First-principles data

Compound; Space group; Functional; Result
BaSr3Zn2; P4mm; HISS; "unit cell volume 243.3 Å³; number of formula units Z 1"
Bi2CrKO7; C2; DFT-PBEsol; "unit cell volume 385.7 Å³; number of formula units Z 2"
Ca2YPd2; P4/mbm; DFT (r2SCAN); conventional cell volume (10 atoms) 248.4 Å³
BrLaO; P4/nmm; PET-MAD-S 1.6+D3(BJ) (machine-learned potential); unit cell volume (6 atoms) 126.7 Å³
Mg2NiCoSb2; Ibam; DFT (r2SCAN); "unit-cell volume 439.3 Å³; number of formula units Z 4"
(ClF2)(PF6); P-1; r2SCAN+rVV10; cell volume (20 atoms) 253.6 Å³
Hf2O9Sr3Zr; P4/mmm; SevenNet-0 (machine-learned potential); "conventional cell volume 216.0 Å³; number of formula units Z 1"
La3Mn4Sn4Sr; Pm; DFT (r2SCAN); "unit cell volume 316.4 Å³; number of atoms in the cell 12"